Calculated properties

Formula	Space group	Theory	Remark	Magnetic moment [μB/formula unit]
BiHLa6O13Se4	P1	r2SCAN meta-GGA	-	0.00
Co3IrNi	R3m	r2SCAN meta-GGA	another spin order may be lower	6.97
Ba2LuO4	I4/mmm	r2SCAN meta-GGA	-	1.00
In2NbO5	C2/c	r2SCAN meta-GGA	-	0.00
OSn	I41/a	r2SCAN meta-GGA	-	0.00
H6Si2Te	P21	r2SCAN+rVV10	-	0.00
Li3Zn	R-3m	r2SCAN meta-GGA	-	0.00
MnO3Zn2	P-3m1	DFT (PBEsol)	another spin order may be lower	4.99
Ga10Lu5O24Sc	I-4c2	r2SCAN meta-GGA	-	0.00
Al2MgN4Zr	R-3m	r2SCAN meta-GGA	-	0.00
Sr2CuGeSi2	Fmmm	r2SCAN+rVV10	-	0.00
AuZn2AlPo4	I-42m	r2SCAN+rVV10	-	0.00